First-principles data

- ZnCN2 [I-42d], In on Zn's site, in equilibrium with the phases into which the crystal would decompose: r²SCAN with HSE06 band edges defect formation energy at mid-gap 1.33 eV
- Au1 O3 Sb1 [C2/m, monoclinic], Au vacancy (V_Au), host decomposition products as atomic reservoirs: r²SCAN with HSE06 band edges (remark: further charges may be stable; The perfect crystal gains by a distortion that a defect or a carrier set off in another calculation, so it is probably unstable at 0 K, and these numbers are for the undistorted form) defect formation energy at mid-gap -0.04 eV
- calcite-type scandium borate [R-3c, rhombohedral], B vacancy (V_B), in the growth limit that most favours this defect: r²SCAN with HSE06 band edges defect formation energy at mid-gap 3.00 eV
- Ca1 O4 Zn3 [Cm, monoclinic], Zn vacancy (V_Zn), 2a (0.24, 0, 0.89), allowed μ_i giving the lowest defect ΔH_f: r²SCAN with HSE06 band edges (remark: further charges may be stable) defect formation energy at mid-gap 3.14 eV
- Sr2InTaO6 [P21/c], F on O's site, site 4e at 0.19 0.02 0.26, in the growth that favours it most: r²SCAN with HSE06 band edges (remark: further charges may be stable) defect formation energy at mid-gap 0.34 eV
- Bi2 Ge1 O5 [Cmc21, orthorhombic], Bi vacancy (V_Bi), in the growth limit that most favours this defect: r²SCAN with HSE06 band edges (remark: further charges may be stable) defect formation energy at mid-gap 2.89 eV
- In2 Se1 Te1 [P-6m2, hexagonal], Se vacancy (V_Se), in the growth limit that most favours this defect: r²SCAN+rVV10 with HSE06 band edges defect formation energy at mid-gap 1.60 eV
- Ag2 Cd1 Se4 Si1 [I-42m, tetragonal], antisite Se on the Si sublattice (Se_Si), in the growth limit that most favours this defect: r²SCAN+rVV10 with HSE06 band edges (remark: further charges may be stable) defect formation energy at mid-gap 1.48 eV
- Mg3 N4 Sr1 Ti1 [I41/a, tetragonal], antisite Sr on the Mg sublattice (Sr_Mg), Wyckoff site 16f, x = 0.02, y = 0.41, z = 0.06, optimal growth conditions for forming this defect: r²SCAN with HSE06 band edges defect formation energy at mid-gap 1.26 eV
- Li1 Se2 Tb1 [R-3m, rhombohedral], Se-site As (As_Se), in the growth limit that most favours this defect: r²SCAN with HSE06 band edges defect formation energy at mid-gap 1.04 eV
- Ca5 Mg1 Te6 [C2/m, monoclinic], Te interstitial (Te_i), in the growth limit that most favours this defect: r²SCAN+rVV10 with HSE06 band edges (remark: further charges may be stable) defect formation energy at mid-gap 2.28 eV
- Ag1 S3 Sn1 Y1 [Pnma, orthorhombic], Y vacancy (V_Y), in the growth limit that most favours this defect: r²SCAN with HSE06 band edges (remark: further charges may be stable) defect formation energy at mid-gap 0.52 eV
- dolomite-type CaSn(BO3)2, Ca vacancy (V_Ca), in the growth limit that most favours this defect: r²SCAN with HSE06 band edges defect formation energy at mid-gap 2.28 eV